Calculated properties

cinnabar-type HgSe (space group P3221)
functional: r2SCAN meta-GGA
cell volume V (Z = 3): 167.0 Å³

HfZrCl8 (space group P2)
functional: PBE+D3(BJ)
cell volume V: 274.2 Å³
number of formula units Z: 1

PrFe2B6 (space group Immm)
functional: GGA-PBE
cell volume V (Z = 2): 165.8 Å³
volume per atom: 9.210 Å³

LaNd3Ga4O12 (space group Pm)
functional: r2SCAN meta-GGA
cell volume V (20 atoms): 232.8 Å³
volume per atom: 11.64 Å³

Ni3Pb (space group P63/mmc)
functional: DFT-LDA
cell volume V (8 atoms): 102.3 Å³

Ga2BP2Sb (space group P3m1)
functional: PET-OMAD-S (machine-learned potential)
cell volume V (6 atoms): 115.4 Å³
volume per atom: 19.23 Å³

Cd2Hg2SSe3 (space group P3m1)
functional: r2SCAN meta-GGA
cell volume V: 227.1 Å³
number of formula units Z: 1

Zr4TaNbW2C8 (space group P-1)
functional: GGA-PBEsol
cell volume V: 184.4 Å³
number of atoms in the cell: 16

Y2TiPd6 (space group P6/mmm)
functional: GGA-PBEsol
cell volume V: 158.0 Å³
number of formula units Z: 1

Ti2VFe (space group P4/mmm)
functional: GGA-PBEsol
cell volume V (Z = 1): 54.05 Å³

PdGeAs2 (space group R-3)
functional: r2SCAN+rVV10
cell volume V (hexagonal axes): 674.3 Å³
number of atoms in the cell: 36

BeWO4 (beryllium tungstate) (space group I41/a)
functional: r2SCAN+U
cell volume V: 202.6 Å³
number of atoms in the cell: 24